We ran DFT-r2SCAN on Sc₂Ru₅B₄ (Pbam) and found that its field gradient Vzz (Sc) is -2.71 ×10²¹ V/m², its field gradient's asymmetry (Sc) is 0.44, its quadrupole coupling size (Sc) is 14.4 MHz and its highest NQR line (Sc) is 3.02 MHz.

We ran DFT-r2SCAN on Ga2Se2S (Cc) and found that its elastic constant (C46) is -1.9 GPa.

When Nd2HgO4 (C2/m) is calculated with DFT-r2SCAN, the strongest Raman line is 639 cm-1, the strongest Raman line percent of area is 31, the strongest Raman line efficiency is 490 ×10⁻⁹ per cm per sr, the total Raman efficiency is 1600 ×10⁻⁹ per cm per sr and the mean electronic permittivity is 4.38.

When Ba₂ScAlS₅ (Cmc2₁) (temperature: 600 K) is calculated with r2SCAN+rVV10, the lattice thermal conductivity within one 100 nm grain (a) is 2.0 W/(m K), the lattice thermal conductivity within one 100 nm grain (b) is 0.59 W/(m K) and the lattice thermal conductivity within one 100 nm grain (c) is 0.77 W/(m K).

When Ca₂In₂S₅ (P3̄m1) is calculated with DFT (LDA), the volume is 23.7 Å³/atom.

We ran DFT-r2SCAN on Ag5AuF4 (Cm) (remark: signs depend on the cell's orientation) and found that its ions' part of the Pockels coefficient (r31) is -1.68 pm/V, its ions' part of the Pockels coefficient (r11) is -0.63 pm/V, its ions' part of the Pockels coefficient (r53) is -0.56 pm/V, its ions' part of the Pockels coefficient (r21) is 0.89 pm/V, its ions' part of the Pockels coefficient (r23) is -0.60 pm/V and its ions' part of the Pockels coefficient (r33) is 1.43 pm/V.

When CuBiSb (I4mm) is calculated with r2SCAN+D3(BJ), the formation energy is 0.27 eV/atom.

When Te on the Br site in CuH₆N₂Br (C2/c) (doped with 16.7% tellurium) is calculated with r2SCAN+D3(BJ), the lattice constant a is 6.327 Å, the lattice constant b is 13.03 Å, the lattice constant c is 5.875 Å, the mean distance from the doped site to its 6 nearest neighbours is 2.635 Å and the change in volume per atom is -0.617 %.